Formula, Space group, Case, lab value, Functional, Theoretical band gap [eV]
Ba2GaBiSb, Pmmn, -, -, DFT-HSE06, 0.00
rhombohedral NaLiAg6Ni2Pd2O12, "R3, rhombohedral", -, -, r2SCAN+U, 0.81
orthorhombic CaEuCr2O6, "Pmn21, orthorhombic", -, -, r2SCAN+U, 0.00
tetragonal Zr3V2C3N2, "I4/mmm, tetragonal", -, -, vdW-DF3-opt1, 0.00
orthorhombic CaMnTiN3, "Cmcm, orthorhombic", -, -, DFT-r2SCAN, 0.56
sinhalite (MgAlBO4), -, -, -, DFT-HSE06, 8.31
trigonal Cd5HgS6, "P31m, trigonal", same cell size and shape as Cd5HgSe6, -, DFT-HSE06, 1.55
monoclinic aluminium titanate, "C2/c, monoclinic", -, -, DFT-r2SCAN, 2.82
Gd3CCl3, I4132, -, -, DFT-r2SCAN, 0.00
hexagonal KV3O6(SeO3)2, "P63, hexagonal", -, -, DFT-HSE06, 4.09
SrWO4, I41/a, on the lattice of BaWO4, -, DD-PBE0, 7.59
tetragonal Pt5TlP, "P4/mmm, tetragonal", -, -, DFT-HSE06, 0.00
rhombohedral LaAgPoS, "R-3m, rhombohedral", -, -, r2SCAN+rVV10, 1.49
trigonal CNb2, "P-3m1, trigonal", -, "NbC0.5 (alloy, orthorhombic): band gap = 0 eV (a metal, no gap)", BEEF-vdW, 0.00
orthorhombic lutetium dioxycarbonate, "Cmcm, orthorhombic", -, -, DFT-HSE06, 6.29
monoclinic Ca3HfSi2O9, "P21/c, monoclinic", -, -, DFT-HSE06, 6.51
C9H10ClCuNO3P, P-1, -, -, DFT-HSE06, 3.43
CdBr2, P63mc, -, CdBr2 (R-3m): band gap = 4.47 eV, r2SCAN+rVV10, 3.45
orthorhombic FePt3B4, "Pmm2, orthorhombic", same cell size and shape as FeNi3B4, -, PBEsol+DMFT, 0.00
orthorhombic LaPTe, "Pnma, orthorhombic", -, -, DFT-HSE06, 1.00
chalcopyrite zinc tin diphosphide, "I-42d, tetragonal", -, band gap = 1.66 eV, DD-r2SCANH with spin-orbit coupling, 1.70
tetragonal Fe5Zn2Ga, "I4/mmm, tetragonal", -, -, DFT-r2SCAN, 0.00
orthorhombic Ni6OF11, "Amm2, orthorhombic", -, -, DFT-HSE06, 2.49
LiPbYCl6, P-31c, -, -, DFT-HSE06, 4.95